Calculated properties

NbW₂S₅Te (space group Cm, #8) by GFN1-xTB (tight binding) => unit cell volume (Z = 2) 309.8 Å³
HfZr₂N₃ (space group P-3m1, #164) by r²SCAN => unit cell volume (6 atoms) 71.34 Å³, volume per atom 11.89 Å³
1T-TiSe2 (space group P-3m1) by optB88-vdW => cell volume 66.42 Å³, number of formula units Z 1
Lu₂OsIr₃B₄ (space group C2, #5) by r²SCAN => cell volume (20 atoms) 286.2 Å³
GeBN2Cl (space group P3) by r2SCAN+rVV10 => unit cell volume 938.4 Å³, number of atoms in the cell 60
SbAlSe₃ (space group R3m, #160) by r2SCAN+D3(BJ) => conventional cell volume (hexagonal axes) 359.4 Å³, number of formula units Z 3
Zr₄SnC₂Sb (space group P-6m2, #187) by PBEsol => unit cell volume 140.3 Å³, number of formula units Z 1
CdZrN2 (space group I41/amd) by PBEsol => conventional cell volume (Z = 4) 202.2 Å³, volume per atom 12.64 Å³
C15 LaPt2 (space group Fd-3m) by r²SCAN => cell volume (24 atoms) 478.8 Å³
BaMg₂P₂O₈ (space group R-3, #148) by SevenNet-0 (machine-learned potential) => conventional cell volume (hexagonal axes) 493.5 Å³, number of atoms in the cell 39
In₃GaN₂As₂ (space group Cm, #8) by HSE06 => unit cell volume 316.1 Å³, number of formula units Z 2, volume per atom 19.76 Å³
NiZnSb₂ (space group P-3m1, #164) by r²SCAN => unit-cell volume 78.68 Å³, number of atoms in the cell 4
AlNb₂ (space group P6₃/mmc, #194) by PBEsol => cell volume 100.9 Å³, number of formula units Z 2, volume per atom 16.81 Å³
TiMo₂Ge₆ (space group C222, #21) by PBEsol => cell volume V 270.5 Å³, number of formula units Z 2, volume per atom 15.03 Å³
La2PSe (space group R-3m) by PBEsol => unit cell volume (hexagonal axes) 324.2 Å³, number of atoms in the cell 12, volume per atom 27.02 Å³
TlSmMo₂O₈ (space group Pbcn, #60) by r2SCAN+rVV10 => unit cell volume (48 atoms) 759.8 Å³, volume per atom 15.83 Å³
Li2AuI3 (space group C222) by r2SCAN+rVV10 => unit cell volume (24 atoms) 785.0 Å³, volume per atom 32.71 Å³
FrBe₂BO₃F₂ (space group R32, #155) by HSE06 => cell volume V (hexagonal axes) 384.5 Å³, number of formula units Z 3
cubic BP by PBEsol => conventional cell volume 92.41 Å³, number of formula units Z 4
Sr₆Pt₂Au (space group P-31m, #162) by optB88-vdW => unit cell volume 341.9 Å³, number of atoms in the cell 9
Sc₂Si (space group Pnma, #62) by r²SCAN => volume of the unit cell 245.4 Å³, number of formula units Z 4, volume per atom 20.45 Å³
BAlN2 (space group P-4m2) by rSCAN => volume of the unit cell 32.10 Å³, number of atoms in the cell 4, volume per atom 8.026 Å³
LuMgF₅ (space group C2/c, #15) by r²SCAN => cell volume 380.8 Å³, number of atoms in the cell 28
Rb₃SeF (space group Pm-3m, #221) by GAM => volume of the conventional unit cell (5 atoms) 164.8 Å³